Simulation summary

Within r2SCAN, Ti2Ni2Ir2GaAl (space group P-4m2) is found to have a main component V_zz of the EFG tensor at Ni of -5.07 ×10²¹ V/m², a η of the EFG at Ni of 0.12, an unsigned quadrupole coupling constant (QCC) of Ni of 19.9 MHz, a maximum nickel nuclear quadrupole resonance (NQR) frequency of 9.95 MHz, a main component V_zz of the EFG tensor at Ga of 2.46 ×10²¹ V/m² and a η of the EFG at Ga of 0.00.
Within HSE06, Ni1 P1 Se3 (space group R-3) is found to have a calculated energy gap of 2.41 eV. Measurements on Ni1 P1 Se3 (C2/m) find an optical gap of 1.2 eV.
Within r2SCAN+rVV10, P21/m Ta2Se3(10-1) on R-3m BaSiF6(10-10) (remark: this method failed a lab check: work of separation) is found to have a work of interfacial separation of 0.266 J m⁻².
Within r2SCAN, MAX-phase Hf2SnN is found to have a density ρ of 12.24 g/cm3, a formation energy with respect to competing phases of 65 meV atom⁻¹, a cohesive energy (E_coh) of 6.28 eV per atom and a density of states at the Fermi level of 0.37 per eV per atom.
Within r2SCAN, Ba1 Mg1 Pd1 (space group P4/nmm) is found to have a R(450 nm) of 54 %, a R(550 nm) of 50 %, a R(633 nm) of 56 % and a R(650 nm) of 59 %.
beta-Ga2Se3 (temp. 600 K) was studied in r2SCAN, where its lattice thermal conductivity κ_L in the a direction equals 2.6 W/mK, its κ_ph ∥ b equals 2.1 W/mK and its κ_lat (c axis) equals 2.9 W/mK.
Within r2SCAN, the (10-10) surface of BaPdO3 (space group P63mc) (4.9 Å film) is found to have a calculated direct gap E_g,dir of 1.990 eV.
Within r2SCAN, Au5 Cu5 La2 (space group Pmmm) is found to have an optical dielectric constant (real part, 633 nm) of -3.9 and an ε_2 at 633 nm of 8.9.